r²SCAN+U predicts that MnZr(BO3)2 in No. 148 (at a temperature of 300 K) has a lattice thermal conductivity within one 100 nm grain (a) of 5.4 W/(m K), a lattice thermal conductivity within one 100 nm grain (b) of 5.4 W/(m K) and a lattice thermal conductivity within one 100 nm grain (c) of 3.4 W/(m K).
r²SCAN+rVV10 predicts that CaLa2Se4 in No. 10 (at a temperature of 300 K) has a lattice thermal conductivity within one 100 nm grain (a) of 2.0 W/(m K), a lattice thermal conductivity within one 100 nm grain (b) of 2.9 W/(m K) and a lattice thermal conductivity within one 100 nm grain (c) of 1.6 W/(m K).
r²SCAN+U predicts that MnNbO3 in P-1 (at 300 K) has a lattice thermal conductivity within one 100 nm grain (a) of 4.8 W/(m K), a lattice thermal conductivity within one 100 nm grain (b) of 4.9 W/(m K) and a lattice thermal conductivity within one 100 nm grain (c) of 3.9 W/(m K).
r²SCAN+rVV10 gives KLiTe in No. 129 (at a temperature of 300 K) a lattice thermal conductivity within one 100 nm grain (a) of 2.6 W/(m K), a lattice thermal conductivity within one 100 nm grain (b) of 2.6 W/(m K) and a lattice thermal conductivity within one 100 nm grain (c) of 1.3 W/(m K).
r²SCAN predicts that SrMgSbF in No. 129 (at a temperature of 300 K) has a lattice thermal conductivity within one 100 nm grain (a) of 2.9 W/(m K), a lattice thermal conductivity within one 100 nm grain (b) of 2.9 W/(m K) and a lattice thermal conductivity within one 100 nm grain (c) of 1.4 W/(m K).
r²SCAN gives Ba3HfF10 in No. 63 (at a temperature of 300 K) a lattice thermal conductivity within one 100 nm grain (a) of 0.84 W/(m K), a lattice thermal conductivity within one 100 nm grain (b) of 0.62 W/(m K) and a lattice thermal conductivity within one 100 nm grain (c) of 1.1 W/(m K).
r²SCAN+rVV10 gives β-technetium trichloride (at a temperature of 300 K) a lattice thermal conductivity within one 100 nm grain (a) of 6.1 W/(m K), a lattice thermal conductivity within one 100 nm grain (b) of 6.9 W/(m K) and a lattice thermal conductivity within one 100 nm grain (c) of 1.2 W/(m K).
r²SCAN gives α-sodium disulfide (at a temperature of 300 K) a lattice thermal conductivity within one 100 nm grain (a) of 1.6 W/(m K), a lattice thermal conductivity within one 100 nm grain (b) of 1.6 W/(m K) and a lattice thermal conductivity within one 100 nm grain (c) of 1.7 W/(m K).
r²SCAN+rVV10 predicts that Ba6Zn6ZrS14 in No. 140 (at a temperature of 300 K) has a lattice thermal conductivity within one 100 nm grain (a) of 0.67 W/(m K), a lattice thermal conductivity within one 100 nm grain (b) of 0.67 W/(m K) and a lattice thermal conductivity within one 100 nm grain (c) of 1.5 W/(m K).
r²SCAN+rVV10 predicts that gallium(II) sulfide in No. 160 (at a temperature of 300 K) has a lattice thermal conductivity within one 100 nm grain (a) of 18 W/(m K), a lattice thermal conductivity within one 100 nm grain (b) of 18 W/(m K) and a lattice thermal conductivity within one 100 nm grain (c) of 0.95 W/(m K).
r²SCAN+U gives LiInMo3O8 in No. 156 (at a temperature of 600 K) a lattice thermal conductivity within one 100 nm grain (a) of 6.2 W/(m K), a lattice thermal conductivity within one 100 nm grain (b) of 6.2 W/(m K) and a lattice thermal conductivity within one 100 nm grain (c) of 3.1 W/(m K).
r²SCAN predicts that Sr2TbCu2GaO7 in No. 46 (at a temperature of 300 K) has a lattice thermal conductivity within one 100 nm grain (a) of 1.6 W/(m K), a lattice thermal conductivity within one 100 nm grain (b) of 2.9 W/(m K) and a lattice thermal conductivity within one 100 nm grain (c) of 3.4 W/(m K).